Computed values

orthorhombic dicalcium cuprate [Immm]; r²SCAN; volume of the unit cell (Z = 2) 149.9 Å³; volume per atom 12.49 Å³
CsCd5Tl4 [P6mm]; r²SCAN; volume of the unit cell (Z = 1) 317.3 Å³